DFT results

Crystal & Symmetry & Functional & Remark & Result \\
\hline
Sn2S3Se & Pmc2_1 & PBE+D3(BJ) & - & volume of the conventional unit cell 281.3 Å³; number of formula units Z 2 \\
GeSi3C6 & Cm & GFN1-xTB (tight binding) & doubtful: it relaxed to a cell whose proportions differ from the given one's by over 8% & volume of the conventional unit cell 210.2 Å³; number of formula units Z 2 \\
Al4Ag3LiBa2 & P-4m2 & PET-OMat-S (machine-learned potential) & - & volume of the conventional unit cell 241.5 Å³; number of atoms in the cell 10 \\
Mg2Sn3O8 & C2/m & r²SCAN & - & volume of the conventional unit cell (Z = 2) 323.2 Å³ \\
rock-salt AgCl & Fm-3m & LDA & - & volume of the conventional unit cell 156.3 Å³; number of atoms in the cell 8; volume per atom 19.54 Å³ \\
barium trisulfide & Aea2 & HSE06 & - & volume of the conventional unit cell (Z = 4) 462.5 Å³ \\
BiGeTe3 & P-31m & r²SCAN+D4 & - & volume of the conventional unit cell 344.9 Å³; number of atoms in the cell 10 \\
ZrAg2BaTe4 & I-42m & r²SCAN & - & volume of the conventional unit cell 555.4 Å³; number of formula units Z 2 \\
Rh2MgY2 & P4/mbm & r²SCAN & - & volume of the conventional unit cell 210.8 Å³; number of atoms in the cell 10; volume per atom 21.08 Å³ \\
YAg5 & P6/mmm & AM05 & - & volume of the conventional unit cell (6 atoms) 119.1 Å³; volume per atom 19.85 Å³ \\
ordered TaS0.5Se1.5 & P3m1 & PBE+D3(BJ) & - & volume of the conventional unit cell (6 atoms) 121.8 Å³; volume per atom 20.30 Å³ \\
RhBa2 & P4_2/mnm & GGA-PBEsol & - & volume of the conventional unit cell 230.2 Å³; number of atoms in the cell 6 \\
Sc2LuLaO6 & I-42m & GGA-PBE & - & volume of the conventional unit cell (20 atoms) 256.8 Å³ \\
HgZn2CoMg2 & C2/m & r²SCAN & - & volume of the conventional unit cell (Z = 2) 195.2 Å³ \\
BaSiSe3 & C2/m & HISS & - & volume of the conventional unit cell (20 atoms) 578.9 Å³; volume per atom 28.94 Å³ \\
Al5CuTaW & P4/mmm & GGA-PBEsol & - & volume of the conventional unit cell (8 atoms) 118.9 Å³ \\